First-principles data

When GaAtCl (space group C2/m, No. 12) is calculated with r2SCAN+rVV10, the electrons per atom (filled shells, Ga 4s) is 1.1, the band centre from the valence band top (filled shells, Ga 4s) is -6.28 eV, the electrons per atom (filled shells, Ga 4p) is 1.7, the electrons per atom (filled shells, At 6p) is 4.9, the band centre from the valence band top (filled shells, At 6p) is -1.95 eV and the electrons per atom (filled shells, Cl 3p) is 5.4. When C$_{14}$H$_{10}$ClN$_3$S (space group P-1, No. 2) is calculated with r2SCAN+rVV10, the electrons per atom (filled shells, S 3p) is 4.4, the band centre from the valence band top (filled shells, S 3p) is -1.41 eV, the electrons per atom (filled shells, Cl 3p) is 5.1 and the band centre from the valence band top (filled shells, Cl 3p) is -3.53 eV. When C$_{10}$H$_{12}$Nd$_2$O$_{14}$ (space group P-1, No. 2) is calculated with r2SCAN+rVV10, the electrons per atom (filled shells, O 2p) is 4.7 and the band centre from the valence band top (filled shells, O 2p) is -3.08 eV. When SiH (space group P-3m1, No. 164) is calculated with r2SCAN+rVV10, the electrons per atom (filled shells, Si 3p) is 2.7, the band centre from the valence band top (filled shells, Si 3p) is -3.12 eV, the electrons per atom (filled shells, H 1s) is 1.1 and the band centre from the valence band top (filled shells, H 1s) is -4.53 eV. We ran DFT (r2SCAN) on ScMgZnGa (space group F-43m) and found that its electrons per atom (filled shells, Ga 4p) is 3.2 and its band centre from the Fermi level (filled shells, Ga 4p) is -2.97 eV. We ran r2SCAN+rVV10 on C$_{16}$H$_{13}$FN$_2$O$_2$ (space group P-1, No. 2) and found that its electrons per atom (filled shells, N 2p) is 3.8, its band centre from the valence band top (filled shells, N 2p) is -4.74 eV, its electrons per atom (filled shells, F 2p) is 5.3 and its band centre from the valence band top (filled shells, F 2p) is -6.01 eV. We ran DFT (r2SCAN) on Mn4GaGe3 (space group R3) and found that its electrons per atom (filled shells, Mn 3d) is 5.8, its band centre from the Fermi level (filled shells, Mn 3d) is -2.69 eV, its electrons per atom (filled shells, Ga 4s) is 1.3, its band centre from the Fermi level (filled shells, Ga 4s) is -6.72 eV, its electrons per atom (filled shells, Ga 4p) is 2.4 and its band centre from the Fermi level (filled shells, Ga 4p) is -4.04 eV. When C$_{14}$H$_{15}$N$_5$O (space group P-1, No. 2) is calculated with r2SCAN+rVV10, the electrons per atom (filled shells, C 2p) is 2.6, the band centre from the valence band top (filled shells, C 2p) is -5.98 eV, the electrons per atom (filled shells, H 1s) is 0.7, the band centre from the valence band top (filled shells, H 1s) is -6.63 eV, the electrons per atom (filled shells, O 2p) is 4.7 and the band centre from the valence band top (filled shells, O 2p) is -4.07 eV. When Tl$_2$InUI$_6$ (space group R3, No. 146) is calculated with r2SCAN+U, the electrons per atom (filled shells, U 6d) is 1.8, the electrons per atom (filled shells, U 5f) is 3.2, the band centre from the valence band top (filled shells, U 5f) is -0.21 eV, the electrons per atom (filled shells, I 5p) is 5.3 and the band centre from the valence band top (filled shells, I 5p) is -2.48 eV. We ran DFT (r2SCAN) on sodium orthoantimonate (space group P2/c, No. 13) and found that its electrons per atom (filled shells, Sb 5s) is 0.8, its band centre from the valence band top (filled shells, Sb 5s) is -7.34 eV, its electrons per atom (filled shells, Sb 5p) is 1.1, its band centre from the valence band top (filled shells, Sb 5p) is -3.90 eV, its electrons per atom (filled shells, O 2p) is 5.2 and its band centre from the valence band top (filled shells, O 2p) is -1.59 eV. When C$_3$H$_6$N$_4$O$_3$ (space group C2/c, No. 15) is calculated with r2SCAN+rVV10, the electrons per atom (filled shells, N 2p) is 4.1 and the band centre from the valence band top (filled shells, N 2p) is -5.09 eV. We ran DFT (r2SCAN) on SmPtSn (space group Pnma) and found that its electrons per atom (filled shells, Sm 5d) is 2.1, its band centre from the Fermi level (filled shells, Sm 5d) is -2.53 eV, its electrons per atom (filled shells, Pt 5d) is 9.0, its band centre from the Fermi level (filled shells, Pt 5d) is -3.47 eV, its electrons per atom (filled shells, Sn 5s) is 1.4 and its band centre from the Fermi level (filled shells, Sn 5s) is -7.90 eV. We ran DFT (r2SCAN) on LaAu$_8$Bi$_3$ (space group R3m, No. 160) and found that its electrons per atom (filled shells, La 5d) is 2.1, its band centre from the Fermi level (filled shells, La 5d) is -3.53 eV, its electrons per atom (filled shells, La 4f) is 0.2, its band centre from the Fermi level (filled shells, La 4f) is -2.60 eV, its electrons per atom (filled shells, Au 5d) is 9.7 and its band centre from the Fermi level (filled shells, Au 5d) is -4.57 eV. When KCuZnS$_2$ (space group Cmme, No. 67) is calculated with DFT (r2SCAN), the electrons per atom (filled shells, K 3p) is 6.0, the band centre from the valence band top (filled shells, K 3p) is -14.24 eV, the electrons per atom (filled shells, Cu 3d) is 9.7, the band centre from the valence band top (filled shells, Cu 3d) is -1.66 eV, the electrons per atom (filled shells, Zn 3d) is 10 and the band centre from the valence band top (filled shells, Zn 3d) is -6.78 eV. When Li2Tl3InI6 (space group C2/m) is calculated with r2SCAN+rVV10, the electrons per atom (filled shells, Tl 6s) is 2.0, the band centre from the valence band top (filled shells, Tl 6s) is -4.93 eV, the electrons per atom (filled shells, Tl 6p) is 1.0, the electrons per atom (filled shells, In 5s) is 1.9, the band centre from the valence band top (filled shells, In 5s) is -3.01 eV and the electrons per atom (filled shells, In 5p) is 1.0. We ran DFT (r2SCAN) on V3Ga2N (space group P4132) and found that its electrons per atom (filled shells, V 3d) is 3.9, its band centre from the Fermi level (filled shells, V 3d) is -2.29 eV, its electrons per atom (filled shells, Ga 4s) is 1.0, its band centre from the Fermi level (filled shells, Ga 4s) is -8.46 eV, its electrons per atom (filled shells, Ga 4p) is 2.4 and its band centre from the Fermi level (filled shells, Ga 4p) is -4.32 eV.